- MgSnZn₂Te₄ in #12: GGA-PBEsol unit cell volume 405.3 Å³, number of formula units Z 2
- VMoC in #156: GGA-PBEsol cell volume (Z = 1) 34.27 Å³
- HfZrBi in I4/mmm: PET-OMAD-S (machine-learned potential) unit cell volume (Z = 4) 274.9 Å³, volume per atom 22.91 Å³
- SrCa₃V₂O₈ in #38: GGA-PBEsol cell volume V (28 atoms) 336.0 Å³
- rock-salt VO in Fm-3m: r2SCANh cell volume V (Z = 4) 78.56 Å³, volume per atom 9.820 Å³
- ThHf₂O₆ in #12: GGA-PBEsol volume of the conventional unit cell 257.8 Å³, number of atoms in the cell 18, volume per atom 14.32 Å³
- MnZn₄S₅ in #156: GGA-PBE cell volume V 411.1 Å³, number of formula units Z 2, volume per atom 20.55 Å³
- Y2Pt4CdGa in P-3m1: OFR2 unit cell volume 152.1 Å³, number of formula units Z 1
- Ba2SrB2O6 in C2/m: r²SCAN cell volume V 323.6 Å³, number of formula units Z 2, volume per atom 14.71 Å³
- Pd₆Ge₂Si in #189: MACE-MPA-0 (machine-learned potential) unit-cell volume 135.8 Å³, number of formula units Z 1
- MgZnGeSeBrCl3 in Pm: r²SCAN volume of the conventional unit cell (Z = 2) 434.1 Å³
- GaAlSb₂ in #160: vdW-DF-C09 volume of the conventional unit cell (hexagonal axes, 12 atoms) 353.5 Å³, volume per atom 29.46 Å³
- FeCoC₂O₆ in #148: SevenNet-l3i5 (machine-learned potential) conventional cell volume (hexagonal axes) 297.8 Å³, number of formula units Z 3, volume per atom 9.926 Å³
- CsKAlF5 in Pmmm: r²SCAN unit cell volume (8 atoms) 146.2 Å³
- C₁₄H₈CuN₄S₂ in #15: r2SCAN+rVV10 conventional cell volume (116 atoms) 1321 Å³, volume per atom 11.39 Å³
- HfS₂Br₂ in #12: r2SCAN+D4 unit cell volume (20 atoms) 529.0 Å³